Computed values

formula  symmetry  method  optical reflectivity R at 450 nm [%]  optical reflectivity R at 550 nm [%]  optical reflectivity R at 633 nm [%]  optical reflectivity R at 650 nm [%]
tetragonal TaNi₄P₂  P4₂/mnm  r²SCAN  42  45  49  49
orthorhombic CaRhIr  Imma  r²SCAN  70  70  73  73
monoclinic La₂Y₃Ru₂  C2/m  r²SCAN  54  56  54  54
orthorhombic Mg₂CuAu₅  Pbam  r²SCAN  60  62  74  76
tetragonal LaNi₉Ge₄  I4/mcm  r²SCAN  44  51  54  54
tetragonal LaPdAl₃  I-4m2  r²SCAN  56  49  49  49
orthorhombic TiIrP  Pnma  r²SCAN  50  53  53  54
tetragonal Ba₂Ag₃ZnSb₄  P-4m2  r2SCAN+rVV10  50  42  40  40